Simulation summary

At the GGA-PBE level, Ge3O8Pb [Immm] shows a ΔE_mix vs. P42/mnm PbO2 and P42/mnm GeO2 of 83.40 meV/atom.